Calculated properties

CaTiIr2Ge in I-4m2 by PET-OMAD-S (machine-learned potential) => wavenumber of the lowest-lying optical phonon at the Brillouin zone centre (negative if imaginary) 110.2 cm^-1
Cd4SbAsI2 in I-4 by HSE06 hybrid DFT => wavenumber of the lowest-lying optical phonon at the Brillouin zone centre (negative if imaginary) 25.72 cm^-1
ZrCuInAl in Pmmm by PET-MAD-S 1.6 (machine-learned potential) => wavenumber of the lowest-lying optical phonon at the Brillouin zone centre (negative if imaginary) 91.08 cm^-1
Cd2Zn3Te5 in I-4m2, +1.2% shear strain between [100] and [001] by r2SCAN meta-GGA => wavenumber of the lowest-lying optical phonon at the Brillouin zone centre (negative if imaginary) 32.44 cm^-1
strontium zinc oxide in Pnma by HSE06 hybrid DFT => wavenumber of the lowest-lying optical phonon at the Brillouin zone centre (negative if imaginary) 44.36 cm^-1
Sc2YAl2N5 in R3m by r2SCAN meta-GGA => wavenumber of the lowest-lying optical phonon at the Brillouin zone centre (negative if imaginary) 113.3 cm^-1, average lattice thermal conductivity at 300 K 6.297 W m-1 K-1, κ_lat ⊥ c at 300 K 6.444 W m-1 K-1, c-axis phonon thermal conductivity κ_ph at T = 300 K 6.003 W m-1 K-1, mean phonon thermal conductivity κ_ph at 300 K, excluding phonon-isotope scattering 6.298 W m-1 K-1
In4As2NP in Cm, at 1 GPa by PET-MAD-S 1.6 (machine-learned potential) => wavenumber of the lowest-lying optical phonon at the Brillouin zone centre (negative if imaginary) 43.12 cm^-1